Cs3InBi2 in Ibam
functional: r2SCAN shifted to the HSE06 gap+SOC
calculated onset–gap separation (E_onset − E_gap): 0.06 eV
optical absorption edge at 10 μm⁻¹ (direct transitions only): 1.29 eV
direct contribution to the absorption coefficient at 589 nm: 22 per μm
photovoltaic efficiency limit of a 0.5 μm film from direct optical transitions: 11.7 %

MgSiAsP in I212121
functional: r2SCAN shifted to the HSE06 gap
calculated onset–gap separation (E_onset − E_gap): 0.79 eV
optical absorption edge at 10 μm⁻¹ (direct transitions only): 3.21 eV
direct contribution to the absorption coefficient at 589 nm: 0.018 per μm
photovoltaic efficiency limit of a 0.5 μm film from direct optical transitions: 6.8 %

Rb3ZrS3 in C2/m
functional: r2SCAN+rVV10 shifted to the HSE06 gap
calculated onset–gap separation (E_onset − E_gap): 0.22 eV
direct contribution to the absorption coefficient at 589 nm: 3.9 per μm
photovoltaic efficiency limit of a 0.5 μm film from direct optical transitions: 22.9 %

TlPbGaS3 in Cmcm
functional: r2SCAN+rVV10 shifted to the HSE06 gap
calculated onset–gap separation (E_onset − E_gap): 0.40 eV
optical absorption edge at 10 μm⁻¹ (direct transitions only): 2.45 eV
direct contribution to the absorption coefficient at 589 nm: 2.0 per μm
photovoltaic efficiency limit of a 0.5 μm film from direct optical transitions: 18.1 %

AgGa5Te8 in C2
functional: r2SCAN+rVV10 shifted to the HSE06 gap
calculated onset–gap separation (E_onset − E_gap): 0.82 eV
optical absorption edge at 10 μm⁻¹ (direct transitions only): 2.10 eV
direct contribution to the absorption coefficient at 589 nm: 10 per μm
photovoltaic efficiency limit of a 0.5 μm film from direct optical transitions: 15.2 %

MgAl2TeS6 in C2/c
functional: r2SCAN shifted to the HSE06 gap
calculated onset–gap separation (E_onset − E_gap): 0.13 eV
optical absorption edge at 10 μm⁻¹ (direct transitions only): 2.78 eV
direct contribution to the absorption coefficient at 589 nm: 0.00 per μm
photovoltaic efficiency limit of a 0.5 μm film from direct optical transitions: 12.1 %

NaAgC2 in P4/mmm
functional: r2SCAN shifted to the HSE06 gap
calculated onset–gap separation (E_onset − E_gap): 1.69 eV
optical absorption edge at 10 μm⁻¹ (direct transitions only): 3.69 eV
direct contribution to the absorption coefficient at 589 nm: 0.00 per μm
photovoltaic efficiency limit of a 0.5 μm film from direct optical transitions: 0.6 %

Na4PdU3N8 in C2/m
functional: r2SCAN shifted to the HSE06 gap
calculated onset–gap separation (E_onset − E_gap): 0.05 eV
optical absorption edge at 10 μm⁻¹ (direct transitions only): 2.58 eV
direct contribution to the absorption coefficient at 589 nm: 2.1 per μm
photovoltaic efficiency limit of a 0.5 μm film from direct optical transitions: 19.9 %

SnNS in P21/c
functional: r2SCAN+rVV10 shifted to the HSE06 gap
calculated onset–gap separation (E_onset − E_gap): 0.05 eV
optical absorption edge at 10 μm⁻¹ (direct transitions only): 2.42 eV
photovoltaic efficiency limit of a 0.5 μm film from direct optical transitions: 22.2 %

TlBi2O4Br in P4/mmm
functional: r2SCAN shifted to the HSE06 gap
calculated onset–gap separation (E_onset − E_gap): 0.78 eV
optical absorption edge at 10 μm⁻¹ (direct transitions only): 3.92 eV
direct contribution to the absorption coefficient at 589 nm: 0.00 per μm
photovoltaic efficiency limit of a 0.5 μm film from direct optical transitions: 2.6 %

Ba3Si2As4 in C2/c
functional: r2SCAN+rVV10 shifted to the HSE06 gap
calculated onset–gap separation (E_onset − E_gap): 0.27 eV
optical absorption edge at 10 μm⁻¹ (direct transitions only): 1.63 eV
direct contribution to the absorption coefficient at 589 nm: 22 per μm
photovoltaic efficiency limit of a 0.5 μm film from direct optical transitions: 17.8 %

(CH3NH3)2NaRuBr6 in C2/m
functional: r2SCAN+rVV10 shifted to the HSE06 gap
calculated onset–gap separation (E_onset − E_gap): 0.16 eV
optical absorption edge at 10 μm⁻¹ (direct transitions only): 4.31 eV
direct contribution to the absorption coefficient at 589 nm: 1.3 per μm
photovoltaic efficiency limit of a 0.5 μm film from direct optical transitions: 9.5 %

La2Ag2O2SeS in P4mm
functional: r2SCAN shifted to the HSE06 gap
calculated onset–gap separation (E_onset − E_gap): 0.05 eV
optical absorption edge at 10 μm⁻¹ (direct transitions only): 3.49 eV
direct contribution to the absorption coefficient at 589 nm: 0.00 per μm
photovoltaic efficiency limit of a 0.5 μm film from direct optical transitions: 15.7 %

KHg2SeBr8 in P-1
functional: r2SCAN+rVV10 shifted to the HSE06 gap
calculated onset–gap separation (E_onset − E_gap): 0.15 eV
optical absorption edge at 10 μm⁻¹ (direct transitions only): 1.42 eV
direct contribution to the absorption coefficient at 589 nm: 4.0 per μm
photovoltaic efficiency limit of a 0.5 μm film from direct optical transitions: 21.4 %

SrLaON in Pbcm
functional: r2SCAN shifted to the HSE06 gap
calculated onset–gap separation (E_onset − E_gap): 0.34 eV
optical absorption edge at 10 μm⁻¹ (direct transitions only): 3.14 eV
direct contribution to the absorption coefficient at 589 nm: 0.016 per μm
photovoltaic efficiency limit of a 0.5 μm film from direct optical transitions: 12.6 %

Tl2CuAsO4 in P21/c
functional: r2SCAN shifted to the HSE06 gap
calculated onset–gap separation (E_onset − E_gap): 0.15 eV
optical absorption edge at 10 μm⁻¹ (direct transitions only): 3.71 eV
direct contribution to the absorption coefficient at 589 nm: 0.00 per μm
photovoltaic efficiency limit of a 0.5 μm film from direct optical transitions: 9.7 %